{"formula": "Ga2 S4 Te1", "sg": "I4/m", "case": "at a temperature of 300 K", "xc": "r2SCAN+rVV10", "frequency at 50% cumulative lattice thermal conductivity for 100 nm grains [1/cm]": 61, "frequency at 90% cumulative lattice thermal conductivity for 100 nm grains [1/cm]": 151}
{"formula": "F5 K3 Np1 O2", "sg": "I4₁/a", "case": "237Np nuclear gamma resonance (NGR) spectrum", "xc": "DFT (r2SCAN)", "neptunium isomer shift referenced to NpAl₂ [mm/s]": -54}
{"formula": "Hg4 Se1 Te4 Zn1", "sg": "R3m", "xc": "DFT-PBEsol", "mean atomic volume [Å^3/atom]": 32}
{"formula": "PbPtPuO6", "sg": "P-31c", "xc": "r2SCAN with spin–orbit coupling", "SOC-induced valence-band spin splitting [meV]": 0.00, "valence-band linear Rashba/Dresselhaus spin-splitting coefficient [eV Å]": 0.00, "spin splitting of the conduction band [meV]": 0.00, "spin-splitting coefficient α for conduction electrons [eV Å]": 0.00}
{"formula": "Mg(H₂PO₂)₂·6H₂O", "sg": "P4₂/nmc", "xc": "r2SCAN+rVV10", "H 1s orbital occupancy per atom": 0.5, "occupied H 1s band center relative to the valence band maximum [eV]": -5.22, "P 3p orbital occupancy per atom": 1.9, "occupied P 3p band center relative to the valence band maximum [eV]": -4.60, "O 2p orbital occupancy per atom": 5.1, "occupied O 2p band center relative to the valence band maximum [eV]": -2.74}
{"formula": "hexagonal La₂O₃", "sg": "P-3m1", "case": "V_La-Hf_La associate", "xc": "hybrid DFT (HSE06)", "remark": "a level of Hf_La(0) may be missing; the host may rearrange around v_La(0)", "pair binding energy (neutral pair from neutral constituents, positive means attraction) [eV]": 4.73}
{"formula": "Al1 F1 Na1 O4 P1", "sg": "C2/c", "case": "at a temperature of 600 K", "xc": "DFT (r2SCAN)", "phonon thermal conductivity in the a direction inside one 100 nm grain [W/mK]": 2.8, "intragrain lattice thermal conductivity along b for a grain size of 100 nm [W/mK]": 3.2, "intragrain lattice thermal conductivity along c for a grain size of 100 nm [W/mK]": 2.8}
{"formula": "Mg6 Ni2 Rh1", "sg": "Immm", "xc": "DFT (r2SCAN)", "formation energy [eV atom⁻¹]": -0.2}
{"formula": "C₂₂H₂₂CoN₄O₆", "sg": "P-1", "xc": "r2SCAN+rVV10", "single-crystal elastic constant C24 [GPa]": 4.3, "single-crystal elastic constant C25 [GPa]": -0.2, "single-crystal elastic constant C26 [GPa]": -4.6, "single-crystal elastic constant C34 [GPa]": -0.8, "single-crystal elastic constant C35 [GPa]": 14.0, "single-crystal elastic constant C36 [GPa]": -4.2}
{"formula": "(11-20)-oriented Ag1 Al4 Co2 surface", "sg": "R3m", "case": "7.0-Å-thick slab", "xc": "DFT-PBEsol", "net magnetic moment μ [μB/atom]": 0.3}
{"formula": "Sr3PtAu2", "sg": "Cmmm", "xc": "DFT (r2SCAN)", "Fermi-level DOS projected onto Sr 4d orbitals (per eV per Sr atom)": 0.70, "Fermi-level DOS projected onto Pt 5d orbitals (per eV per Pt atom)": 0.11, "Fermi-level DOS projected onto Au 5d orbitals (per eV per Au atom)": 0.037}
{"formula": "Zr2CoIrBi2", "sg": "Pm", "xc": "DFT (r2SCAN)", "energy above hull (E_hull) [meV per atom]": 15, "cohesive energy (E_coh) [eV atom⁻¹]": 5.22, "density ρ [g/cc]": 11.19, "ΔHf (incl. SOC) [eV atom⁻¹]": -0.534}
{"formula": "Se2 Sn1", "sg": "R-3m", "case": "uniaxial strain ∥ [11-20]: +3%, transverse dimensions constant", "xc": "DFT (LDA)", "computed band gap [eV]": 0.2, "observed": "unstrained Se2 Sn1 (P-3m1): band gap 1.02 eV"}
{"formula": "Ba4 Ca1 O12 Sb3", "sg": "Im-3m", "xc": "DFT (r2SCAN)", "G-modulus [GPa]": 82.2, "Young's modulus (Y) [GPa]": 204, "Poisson's ratio": 0.24, "density ρ [g/cc]": 6.43, "K [GPa]": 132, "elastic anisotropy index Aᵁ": 0.02}
{"formula": "Ag1 Hf1 Pt6", "sg": "P4/mmm", "xc": "DFT (r2SCAN)", "mean atomic volume [Å^3/atom]": 16}
{"formula": "Ba2NF", "sg": "R-3m", "xc": "DFT (r2SCAN)", "lowest zone-center optical phonon frequency (negative if imaginary) [1/cm]": 53.99}
{"formula": "Bi1 Lu1 O2", "sg": "R-3m", "xc": "SevenNet-l3i5 (machine-learned potential)", "formation energy [eV atom⁻¹]": -2.5}
{"formula": "orthorhombic Cu₃Ge", "case": "diffusion of interstitial Cu, path: the easiest", "xc": "r2SCAN on a learned potential's paths", "Em [eV]": 0.03}
{"formula": "alpha-Hf", "xc": "PBEsol with spin–orbit coupling", "temperature coefficient of resistivity at room temperature [% per K]": 0.35, "77 K resistivity [uOhm cm]": 6.9, "8 nm wire resistivity at room temperature along the best of three axes [uOhm cm]": 46, "current-weighted electron mean free path at room temperature [nm]": 4.6, "Drude lifetime τD at room temperature [fs]": 8.7, "carrier thermal conductivity at room temperature according to the Wiedemann–Franz law [W/mK]": 22}
{"formula": "Co1 Ge1 Sm1", "sg": "P4/nmm", "xc": "hybrid DFT (HSE06)", "electronic density of states near the Fermi level (within about 0.2 eV) [states/eV per atom]": 0.409, "DOS spin polarization near EF [%]": 1.68, "highest spin magnetic moment among all atomic sites [μB]": 5.846}
{"formula": "Ga1 S9 Sb1 Tb4", "sg": "Aea2", "xc": "DFT (r2SCAN)", "remark": "4f levels left out", "energy above hull (E_hull) [meV per atom]": 0.0, "density ρ [g/cc]": 5.57, "ΔHf (incl. SOC) [eV atom⁻¹]": -1.806, "observed": "density 5.629 g/cm³ (orthorhombic, calculated from X-ray cell)"}
{"formula": "K2Ag4S3", "sg": "C2/m", "xc": "DFT (r2SCAN)", "single-crystal elastic constant C44 [GPa]": 13.8, "single-crystal elastic constant C55 [GPa]": 15.4, "single-crystal elastic constant C66 [GPa]": 10.6, "single-crystal elastic constant C15 [GPa]": -1.0, "single-crystal elastic constant C25 [GPa]": 1.7, "single-crystal elastic constant C35 [GPa]": 0.0}
{"formula": "4H-AlN", "sg": "P6₃mc", "case": "at a temperature of 600 K", "xc": "DFT (r2SCAN)", "phonon thermal conductivity in the a direction inside one 100 nm grain [W/mK]": 58, "intragrain lattice thermal conductivity along b for a grain size of 100 nm [W/mK]": 58, "intragrain lattice thermal conductivity along c for a grain size of 100 nm [W/mK]": 44}
{"formula": "Ga2 Tb1", "sg": "P6/mmm", "xc": "DFT (r2SCAN)", "DOS at EF [per eV per atom]": 0.36}
{"formula": "Ag1 K2 Na1 Se2", "sg": "Ibam", "xc": "r2SCAN+rVV10", "CBM effective mass [mₑ]": 0.25}
{"formula": "S2 Sb1", "sg": "C2", "case": "in the AsS₂ lattice", "xc": "rVV10", "lowest zone-center optical phonon frequency (negative if imaginary) [1/cm]": 20.12}
{"formula": "Ba1 Co1 O8 Se2", "sg": "R-3", "case": "spiral magnetic structure, 120° turn angle", "xc": "hybrid DFT (HSE06)", "net magnetic moment μ [μB/atom]": 0.0}
{"formula": "CaMnRhP2", "sg": "I-4m2", "xc": "MS-B86bl", "remark": "doubtful: it includes the strain energy of another functional's geometry", "formation energy [eV atom⁻¹]": -0.8}
{"formula": "Ba1 F4 Pd1", "sg": "Fddd", "xc": "DFT (r2SCAN)", "electron DOS effective mass [mₑ]": 8.6, "effective density of states at the conduction band edge at room temperature [cm^-3]": 6.3e+20, "E_CB2 − E_CB1 [eV]": 0.00, "hole effective mass [mₑ]": 14, "hole DOS effective mass [mₑ]": 18, "effective DOS Nv (T = 300 K) [cm^-3]": 1.9e+21}
{"formula": "Mg5Pd4In", "sg": "P4/mmm", "xc": "DFT (r2SCAN)", "bulk elastic modulus [GPa]": 81}
{"formula": "Gd2 O7 Zr2", "sg": "P2₁/c", "xc": "DFT (r2SCAN)", "effective DOS Nv (T = 300 K) [cm^-3]": 8.4e+20, "splitting between the top valence band and the next same-spin band [eV]": 0.00, "separation of the valence-band edges of the two spin channels [eV]": 0.02}
{"formula": "C₆H₁₃N₃O₉S₂", "sg": "P-1", "xc": "r2SCAN+rVV10", "CBM effective mass [mₑ]": 9.30}